Q: What does r²SCAN+rVV10 give for the (11-20) surface of NaNbO3 [R3c] (against: InP) (remark: a learned potential puts a cut that couldn't be used 0.18 J/m² lower)?
A: The surface semilocal ionisation energy is 7.17 eV and the surface semilocal electron affinity is 3.83 eV.

Task: estimate the r²SCAN+rVV10 result for a (010)-oriented monoclinic gallium(III) arsenate surface [P2_1/c].
Answer: surface semilocal ionisation energy 8.32 eV and surface semilocal electron affinity 5.00 eV

Q: What does r²SCAN give for a (110)-oriented orthorhombic Ge2ON2 surface [Cmc2_1] (atoms: as cut)?
A: The surface semilocal ionisation energy is 6.90 eV and the surface semilocal electron affinity is 3.49 eV.

Q: What does r²SCAN+rVV10 give for the (0001) surface of Bi2Te3 [R-3m]?
A: The surface semilocal ionisation energy is 4.74 eV and the surface semilocal electron affinity is 4.25 eV.
Experiment gives Bi2Te3 (R-3m) a surface ionisation energy of 5.3 eV (photoemission threshold) and a surface electron affinity of 5.2 eV.